[DFT-LDA] VS2 (space group R3m): total magnetic moment = 0.24 μB/formula unit
[HSE] BaLu2F8 (space group C2/m): total magnetic moment = 0.00 μB/formula unit
[r2SCAN+rVV10] PbBi2S4 (space group Pnma): total magnetic moment = 0.00 μB/formula unit
[r²SCAN] Mg2In2Pb (space group I4/mmm): total magnetic moment = 0.00 μB/formula unit